Calculated properties

| Formula | Symmetry | Method | Result |
|---|---|---|---|
| CsNF6 | R-3m, No. 166 | r²SCAN | average atomic basin volume of cesium from Bader analysis 35.6 Å³; average atomic basin volume of nitrogen from Bader analysis 3.7 Å³; average atomic basin volume of fluorine from Bader analysis 14.2 Å³ |
| FeTe6O13 | P-1, No. 2 | r2SCAN+U | average atomic basin volume of iron from Bader analysis 9.9 Å³; average atomic basin volume of tellurium from Bader analysis 16.7 Å³; average atomic basin volume of oxygen from Bader analysis 13.9 Å³ |
| TmCoSn | Pnma, No. 62 | r²SCAN | average atomic basin volume of thulium from Bader analysis 16.4 Å³; average atomic basin volume of cobalt from Bader analysis 17.4 Å³; average atomic basin volume of tin from Bader analysis 26.7 Å³ |
| YAu2In4 | P21/m | r²SCAN | average atomic basin volume of yttrium from Bader analysis 17.5 Å³; average atomic basin volume of gold from Bader analysis 26.3 Å³; average atomic basin volume of indium from Bader analysis 22.2 Å³ |
| Ca2La2Rh3 | R-3m | r²SCAN | average atomic basin volume of calcium from Bader analysis 15.9 Å³; average atomic basin volume of lanthanum from Bader analysis 22.3 Å³; average atomic basin volume of rhodium from Bader analysis 31.3 Å³ |
| LiEuAsS3 | P21/c, No. 14 | r²SCAN | average atomic basin volume of lithium from Bader analysis 4.0 Å³; average atomic basin volume of europium from Bader analysis 19.6 Å³; average atomic basin volume of arsenic from Bader analysis 18.9 Å³; average atomic basin volume of sulfur from Bader analysis 29.1 Å³ |
| Zr2Ir6B | P4/mmm | r²SCAN | average atomic basin volume of zirconium from Bader analysis 11.5 Å³; average atomic basin volume of iridium from Bader analysis 17.4 Å³; average atomic basin volume of boron from Bader analysis 5.1 Å³ |
| SrAuAl | P4/nmm, No. 129 | r²SCAN | average atomic basin volume of strontium from Bader analysis 21.6 Å³; average atomic basin volume of gold from Bader analysis 41.9 Å³; average atomic basin volume of aluminum from Bader analysis 10.6 Å³ |
| scandium(III) phosphate (ScPO4) | P6422, No. 181 | r²SCAN | average atomic basin volume of scandium from Bader analysis 10.4 Å³; average atomic basin volume of phosphorus from Bader analysis 2.8 Å³; average atomic basin volume of oxygen from Bader analysis 20.4 Å³ |
| MgAl2(PO4)3 | Cc | r²SCAN | average atomic basin volume of magnesium from Bader analysis 5.2 Å³; average atomic basin volume of aluminum from Bader analysis 3.5 Å³; average atomic basin volume of phosphorus from Bader analysis 2.7 Å³; average atomic basin volume of oxygen from Bader analysis 18.9 Å³ |
| NaInPaBr6 | P-31c, No. 163 | r2SCAN+rVV10 | average atomic basin volume of sodium from Bader analysis 9.5 Å³; average atomic basin volume of indium from Bader analysis 31.1 Å³; average atomic basin volume of protactinium from Bader analysis 20.9 Å³; average atomic basin volume of bromine from Bader analysis 42.2 Å³ |
| Ti5Ga2Al | I4/mmm, No. 139 | r²SCAN | average atomic basin volume of titanium from Bader analysis 13.6 Å³; average atomic basin volume of gallium from Bader analysis 19.5 Å³; average atomic basin volume of aluminum from Bader analysis 21.4 Å³ |
| Sr2La2Mn4O11 | I4/mmm, No. 139 | r2SCAN+U | average atomic basin volume of strontium from Bader analysis 16.1 Å³; average atomic basin volume of lanthanum from Bader analysis 17.9 Å³; average atomic basin volume of manganese from Bader analysis 8.4 Å³; average atomic basin volume of oxygen from Bader analysis 12.2 Å³ |
| Ba4Mg6F19 | I23 | r²SCAN | average atomic basin volume of barium from Bader analysis 25.9 Å³; average atomic basin volume of magnesium from Bader analysis 4.4 Å³; average atomic basin volume of fluorine from Bader analysis 15.4 Å³ |
| La3Zn2Al9 | Immm, No. 71 | r²SCAN | average atomic basin volume of lanthanum from Bader analysis 23.1 Å³; average atomic basin volume of zinc from Bader analysis 20.8 Å³; average atomic basin volume of aluminum from Bader analysis 19.9 Å³ |
| Li6Pb2O7 | P-1, No. 2 | r²SCAN | average atomic basin volume of lithium from Bader analysis 3.2 Å³; average atomic basin volume of lead from Bader analysis 13.9 Å³; average atomic basin volume of oxygen from Bader analysis 17.3 Å³ |